Compound; Symmetry; Case; Functional; Debye temperature from elastic constants [K]
CaBaLi2As2; P-3m1, trigonal; -; PBEsol; 328.5
Co2TaMg; Fm-3m, cubic; on the lattice of MgZrCo2; r²SCAN; 407.2
Zr4P3N; Pm-3m, cubic; -; PET-OMAD-S (machine-learned potential); 448.2